Calculated properties

In6Al3GaP10 (Pm) by SOGGA -> volume of the unit cell 460.8 Å³, number of formula units Z 1
orthorhombic HfIrSi (Pnma, #62) by DFT-PBEsol -> unit cell volume 185.9 Å³, number of formula units Z 4
rhombohedral Fe3Si2 (R-3m, #166) by AM05 -> unit cell volume (hexagonal axes, 30 atoms) 360.2 Å³, volume per atom 12.01 Å³
Mg4Pt3AuGa2 (C2) by OFR2 -> unit cell volume 348.6 Å³, number of atoms in the cell 20, volume per atom 17.43 Å³
TiNbAl2 (P4/mmm) by DFT-PBEsol -> unit cell volume (Z = 1) 64.00 Å³
Pb (Fm-3m) by MS2 -> unit cell volume 119.4 Å³, number of atoms in the cell 4, volume per atom 29.84 Å³
hexagonal Ta4Cr3 (P6/mmm, #191) by rVV10 -> volume of the unit cell (7 atoms) 110.8 Å³, volume per atom 15.83 Å³
monoclinic HfNbV2O8 (P2/m, #10) by CHGNet 0.3.0 (machine-learned potential) -> volume of the unit cell (12 atoms) 138.0 Å³, volume per atom 11.50 Å³
Cu3Pd5 (I4/mmm) by EAM (force field) -> volume of the conventional unit cell (Z = 2) 221.0 Å³
tetragonal Ca4Ag (I4/m, #87) by DFT-PBEsol -> unit cell volume (Z = 2) 338.6 Å³, volume per atom 33.86 Å³
cubic BaSr (Pm-3m, #221) by DFT-PBEsol -> cell volume V 109.6 Å³, number of formula units Z 1, volume per atom 54.79 Å³
monoclinic HfZrIr6Ge8 (Cm, #8) by DFT-PBEsol -> unit cell volume (32 atoms) 524.4 Å³
PtAl3 (P-3m1) by PET-OMat-S (machine-learned potential) -> unit cell volume (4 atoms) 64.39 Å³
orthorhombic CrIn2S4 (Imma, #74) by DFT-PBEsol -> cell volume V (28 atoms) 590.4 Å³
rhombohedral ordered Ga0.2Al0.8P (R3m, #160) by PET-OMAD-S (machine-learned potential) -> unit cell volume (hexagonal axes, 30 atoms) 611.8 Å³, volume per atom 20.39 Å³
monoclinic SiAsS (C2/m, #12) by r2SCAN+rVV10 -> unit-cell volume 271.6 Å³, number of atoms in the cell 12, volume per atom 22.63 Å³